| crystal | symmetry | functional | remark | net moment [μB/formula unit] |
|---|---|---|---|---|
| CsTe₂S₄ | P1 | r2SCAN meta-GGA | - | 0.00 |
| LiLa2IrO6 | P21/c | r2SCAN meta-GGA | the magnetic order is undecided | 2.0 |